- La4NTe4 (space group P-43m, #215): r²SCAN+rVV10 cell volume (9 atoms) 279.0 Å³
- AlRuN2 (space group P-4m2, #115): PBEsol cell volume 43.15 Å³, number of atoms in the cell 4
- ZnMgCd2S2Se2 (space group Fmm2, #42): PET-OMat-S (machine-learned potential) cell volume 818.6 Å³, number of formula units Z 4, volume per atom 25.58 Å³
- Sc2Sr2Si2PN5 (space group P1, #1): PBEsol cell volume 180.2 Å³, number of formula units Z 1, volume per atom 15.02 Å³
- 8H-SiC (space group P63mc): optB88-vdW cell volume (16 atoms) 168.0 Å³, volume per atom 10.50 Å³
- SrAg2SiSe4 (space group I-42m): r²SCAN+rVV10 cell volume 393.2 Å³, number of atoms in the cell 16
- SnIr18Ti17 (space group P4/mmm, #123): PBEsol cell volume (36 atoms) 529.6 Å³
- Sc2Ba3O5F2 (space group I4/mmm, #139): PBEsol cell volume (Z = 2) 376.1 Å³, volume per atom 15.67 Å³